Li2 O1 (Pnma) by HSE06+BSE => lowest direct exciton binding energy 1.292 eV, lowest dipole-allowed exciton energy 6.143 eV, n(589 nm) with excitonic effects 1.819; vs observed: Li2 O1 (Fm-3m): refractive index = 1.644 (at 589.3 nm, 293 K)
Ca2 Mo1 O8 Se1 (I-4), +1.8% shear strain between [110] and [001] by HSE06+BSE => lowest direct exciton binding energy 2.031 eV, lowest dipole-allowed exciton energy 4.373 eV, n(589 nm) with excitonic effects 1.978
K2 O4 U1 (I4/mmm) by HSE06+BSE (remark: doubtful) => lowest direct exciton binding energy 1.763 eV, lowest dipole-allowed exciton energy 3.223 eV
Pb2ClF5 (I4mm) by G0W0+BSE => lowest direct exciton binding energy 1.843 eV, lowest dipole-allowed exciton energy 3.639 eV, n(589 nm) with excitonic effects 1.863
B4 C1 Cl6 O1 (R3m), at 1 GPa by HSE06+BSE => lowest direct exciton binding energy 2.173 eV, n(589 nm) with excitonic effects 1.897
Cl2 H4 Mg1 O2 (C2/m) by HSE06+BSE => lowest direct exciton binding energy 0.817 eV, lowest dipole-allowed exciton energy 5.998 eV, n(589 nm) with excitonic effects 1.714
F6 Li1 Tl1 Zr1 (P312) by HSE06+BSE => lowest direct exciton binding energy 2.015 eV, lowest dipole-allowed exciton energy 5.042 eV, n(589 nm) with excitonic effects 1.691
Br3 La1 (P63/mmc) by HSE06+BSE (remark: doubtful) => lowest direct exciton binding energy 0.471 eV, n(589 nm) with excitonic effects 2.332; vs observed: Br3 La1 (P63/m): refractive index = 2.1 (Ce-doped)
Cs1 H6 Ir1 Pb1 (P3m1) by HSE06+BSE => lowest direct exciton binding energy 0.616 eV, lowest dipole-allowed exciton energy 2.748 eV
C6H12N2Te4 (P-1) by HSE06+BSE => lowest direct exciton binding energy 0.466 eV, lowest dipole-allowed exciton energy 1.129 eV
C3H6WN2O6 (P21/m) by G0W0+BSE => lowest direct exciton binding energy 2.972 eV, lowest dipole-allowed exciton energy 3.799 eV, n(589 nm) with excitonic effects 1.707
As1 Rb3 S4 (I-43m) by HSE06+BSE => lowest direct exciton binding energy 1.389 eV, lowest dipole-allowed exciton energy 2.810 eV